Calculated properties

When InCu3O2 (R-3m) is calculated with GGA-PBEsol, the unit cell volume (hexagonal axes) is 276.5 Å³ and the number of atoms in the cell is 18.
We ran PBE+D3 on BaMn2As2 (I4/mmm) and found that its unit cell volume (10 atoms) is 213.1 Å³.
We ran SevenNet-0+D3(BJ) (machine-learned potential) on In3Ga4P3Sb4 (R3m, #160) and found that its unit cell volume (hexagonal axes) is 1143 Å³ and its number of formula units Z is 3.
We ran r2SCAN meta-GGA on Al7Ta16AsO48 (Fmmm) and found that its unit cell volume is 3119 Å³ and its number of formula units Z is 4.
When Ni5Pb (R32, #155) is calculated with HSE06 hybrid DFT (remark: doubtful), the unit cell volume (hexagonal axes, 18 atoms) is 238.0 Å³.
When HfGe (Cmcm) is calculated with MS2, the unit cell volume (8 atoms) is 141.9 Å³ and the volume per atom is 17.74 Å³.
When Ba3Sr3Mg3ZnHg2N3 (Pmmm, #47) is calculated with BEEF-vdW, the unit cell volume (15 atoms) is 407.3 Å³ and the volume per atom is 27.15 Å³.
We ran r2SCAN meta-GGA on Na2HoYS4 (P2/m, #10) and found that its unit cell volume is 179.9 Å³ and its number of formula units Z is 1.
We ran r²SCAN+U on Fe3TiO6 (P1, #1) and found that its unit cell volume is 207.8 Å³, its number of formula units Z is 2 and its volume per atom is 10.39 Å³.
We ran HSE06 hybrid DFT on Y7Ni2TeSe (Imm2) and found that its unit cell volume is 564.1 Å³, its number of formula units Z is 2 and its volume per atom is 25.64 Å³.
When KNaMgSnSe4 (P2/c, #13) is calculated with r²SCAN+rVV10, the unit cell volume (Z = 4) is 788.2 Å³ and the volume per atom is 24.63 Å³.
When HfSTe (P21/m, #11) is calculated with rev-vdW-DF2, the unit cell volume is 162.5 Å³ and the number of atoms in the cell is 6.
When iron dicarbide (FeC2) (P-6m2, #187) is calculated with r2SCAN meta-GGA, the unit cell volume is 22.74 Å³ and the number of atoms in the cell is 3.
When NdFe2Si2 (I4/mmm, #139) is calculated with SevenNet-l3i5 (machine-learned potential), the unit cell volume is 157.8 Å³, the number of atoms in the cell is 10 and the volume per atom is 15.78 Å³.
When Sr6SnO8 (Fm-3m) is calculated with rigid-ion Morse (force field), the unit cell volume (60 atoms) is 1053 Å³.
When matlockite-type lanthanum oxide chloride is calculated with MACE-MPA-0 (machine-learned potential), the unit cell volume is 117.4 Å³, the number of atoms in the cell is 6 and the volume per atom is 19.57 Å³.
When K2LiMgMnO4 (Fddd, #70) is calculated with r²SCAN+U, the unit cell volume is 2212 Å³, the number of atoms in the cell is 144 and the volume per atom is 15.36 Å³.
When fcc palladium monohydride is calculated with revPBE+D3, the unit cell volume (8 atoms) is 66.32 Å³.
We ran r2SCAN meta-GGA on BaMg2Cl6 (P-31m, #162) and found that its unit cell volume (9 atoms) is 246.2 Å³.
We ran GGA-PBE on tetragonal tin monophosphide and found that its unit cell volume is 90.91 Å³, its number of formula units Z is 2 and its volume per atom is 22.73 Å³.
When InAlSe2 (C2/c, #15) is calculated with r²SCAN+rVV10, the unit cell volume is 1780 Å³ and the number of formula units Z is 16.
When CaCoNiSi2 (P42/mmc, #131) is calculated with GGA-PBEsol, the unit cell volume (Z = 2) is 146.5 Å³.
When orthorhombic calcium dichloride (Pnnm, #58) is calculated with DFT-LDA, the unit cell volume is 152.7 Å³ and the number of formula units Z is 2.
We ran r2SCAN meta-GGA on SrZnS2 (Cmc21) and found that its unit cell volume is 3790 Å³ and its number of formula units Z is 40.